Calculated properties

* Ga2P2Sr (space group R-3m): r2SCAN with spin–orbit coupling (remark: The undoped crystal's own electrons and holes change the coefficient by 10 μV/K or more up to 10¹⁸ per cm³ at 600 K and up to 10¹⁹ at 900 K, and the second set's often at heavier doping and lower temperature too. Those values hang on the gap, and on giving electrons and holes the same relaxation time. r2SCAN usually makes a gap too narrow. HSE06 gives these bands a gap of 0.56 eV) intrinsic Seebeck coefficient at room temperature 129 uV/K, intrinsic Seebeck coefficient at 600 K 31 uV/K, intrinsic Seebeck coefficient at 900 K -1 uV/K
* CaB2C2 (space group I4/mcm): r2SCAN with spin–orbit coupling (remark: The undoped crystal's own electrons and holes change the coefficient by 10 μV/K or more up to 10¹⁸ per cm³ at 600 K and up to 10¹⁹ at 900 K, and the second set's often at heavier doping and lower temperature too. Those values hang on the gap, and on giving electrons and holes the same relaxation time. r2SCAN usually makes a gap too narrow. HSE06 gives these bands a gap of 0.98 eV) Sa (undoped, 600 K) 85 uV/K, Sa (undoped, 900 K) 38 uV/K, undoped thermopower at 600 K with ∇T along c -95 uV/K, undoped thermopower at 900 K with ∇T along c -85 uV/K
* GeRuSe (space group Pmn2_1): r2SCAN with spin–orbit coupling (remark: The undoped crystal's own electrons and holes change the coefficient by 10 μV/K or more up to 10¹⁸ per cm³ at 600 K and up to 10²⁰ at 900 K, and the second set's often at heavier doping and lower temperature too. Those values, of which some even have their sign reversed, hang on the gap, and on giving electrons and holes the same relaxation time. r2SCAN usually makes a gap too narrow. HSE06 gives these bands a gap of 1.10 eV) intrinsic Seebeck coefficient at 600 K -124 uV/K, intrinsic Seebeck coefficient at 900 K -102 uV/K
* Nb2PdS4Se2 (space group C2/m): r2SCAN with spin–orbit coupling (remark: The undoped crystal's own electrons and holes change the coefficient by 10 μV/K or more up to 10²¹ per cm³ at 300 K, up to 10²¹ at 600 K and up to 10²¹ at 900 K, and the second set's often at heavier doping and lower temperature too. Those values, of which some even have their sign reversed, hang on the overlap, and on giving electrons and holes the same relaxation time. r2SCAN can close a real gap) intrinsic Seebeck coefficient at 600 K -13 uV/K, intrinsic Seebeck coefficient at 900 K -17 uV/K
* Hg4MgTe5 (space group I-4m2): r2SCAN with spin–orbit coupling (remark: The undoped crystal's own electrons and holes change the coefficient by 10 μV/K or more up to 10¹⁹ per cm³ at 300 K, up to 10¹⁹ at 600 K and up to 10²⁰ at 900 K, and the second set's often at heavier doping and lower temperature too. Those values, of which some even have their sign reversed, hang on the gap, and on giving electrons and holes the same relaxation time. r2SCAN can close a real gap. HSE06 gives these bands a gap of 0.22 eV) intrinsic Seebeck coefficient at room temperature -76 uV/K, intrinsic Seebeck coefficient at 600 K -73 uV/K, intrinsic Seebeck coefficient at 900 K -70 uV/K
* BSe3Tl (space group Cc): r2SCAN with spin–orbit coupling (remark: The undoped crystal's own electrons and holes change the coefficient by 10 μV/K or more up to 10¹⁸ per cm³ at 900 K, and the second set's often at heavier doping and lower temperature too. Those values hang on the gap, and on giving electrons and holes the same relaxation time. r2SCAN usually makes a gap too narrow. HSE06 gives these bands a gap of 1.56 eV) intrinsic Seebeck coefficient at 600 K -468 uV/K, intrinsic Seebeck coefficient at 900 K -300 uV/K
* La2HfN2Se2 (space group I4/mmm): r2SCAN with spin–orbit coupling (remark: The undoped crystal's own electrons and holes change the coefficient by 10 μV/K or more up to 10¹⁸ per cm³ at 900 K, and the second set's often at heavier doping and lower temperature too. Those values hang on the gap, and on giving electrons and holes the same relaxation time. r2SCAN usually makes a gap too narrow. HSE06 gives these bands a gap of 1.59 eV) intrinsic Seebeck coefficient at 600 K -95 uV/K, intrinsic Seebeck coefficient at 900 K -63 uV/K
* P2Zr (space group Pnma): r2SCAN with spin–orbit coupling (remark: The undoped crystal's own electrons and holes change the coefficient by 10 μV/K or more up to 10²¹ per cm³ at 300 K, up to 10²¹ at 600 K and up to 10²¹ at 900 K, and the second set's often at heavier doping and lower temperature too. Those values, of which some even have their sign reversed, hang on the overlap, and on giving electrons and holes the same relaxation time. r2SCAN can close a real gap. HSE06 gives these bands no gap) undoped thermopower at 900 K with ∇T along c -26 uV/K